r²SCAN predicts that Ba₂Pt₂InSn₃ [Cm, monoclinic] has an absorption of a small sphere in water (400 to 700 nm) of 18 μm²/μm³ and an absorption of a small sphere in water (700 to 1350 nm) of 8.7 μm²/μm³.
r²SCAN gives Ag4Sb2O5 [Pnna] a shear modulus of 17 GPa and a Young's modulus of 44 GPa.
r2SCAN+rVV10 and r2SCAN gives Cd₂GeSiAs₄ [I4̄, tetragonal] a strongest infrared line of 381 cm-1, a strongest infrared line's intensity of 520 km/mol, a total infrared intensity of 1515 km/mol and a highest polar longitudinal frequency of 389 cm-1.
r2SCAN+rVV10 gives GaCrSe₃ [Cmc2₁, orthorhombic] (300 K) a cubic forces at classical thermal displacements percent of harmonic of 17, a four phonon percent of heat carrying phonons scattering of 5 and a tunnelling percent of conductivity of 0.00.
HSE06 predicts that cation-ordered orthorhombic zinc titanium nitride has a calculated band gap of 3.6 eV.
r2SCAN+U predicts that Ba4FeIr2O10 [Cmc21] has a mean Bader basin volume (Ba) of 22.8 Å³, a mean Bader basin volume (Fe) of 7.8 Å³, a mean Bader basin volume (Ir) of 11.3 Å³ and a mean Bader basin volume (O) of 13.2 Å³.
PBEsol gives ullmannite-type IrSbSe a volume of 20 Å³/atom.
r²SCAN gives Co₃Zn₁₀ [Fmm2, orthorhombic] a nearest neighbours (Co–Co) of 2.36 Å, a nearest neighbours (Co–Zn) of 2.48 Å and a nearest neighbours (Zn–Zn) of 2.52 Å.
r²SCAN gives SrLaPt₈B₂ [P6/mmm, hexagonal] a nearest neighbours (Pt–B) of 2.20 Å, a nearest neighbours (Pt–Pt) of 2.77 Å, a nearest neighbours (La–Pt) of 3.15 Å and a nearest neighbours (Sr–Pt) of 3.19 Å.
r²SCAN gives Sc₃Zn₄Sn₂ [C2/m, monoclinic] an interband ε2 (3 eV) of 16 and an interband ε2 (5 eV) of 10.
r²SCAN predicts that FeCo₄Pt₃ [Immm, orthorhombic] has a net moment of 1.5 μB/atom.
r²SCAN gives ordered Mg₀.₅Zn₀.₅O [P3m1, trigonal] an elastic constant (C11) of 208 GPa, an elastic constant (C12) of 116 GPa, an elastic constant (C13) of 102 GPa, an elastic constant (C33) of 180 GPa, an elastic constant (C44) of 47.0 GPa and an elastic constant (C14) of -1.1 GPa.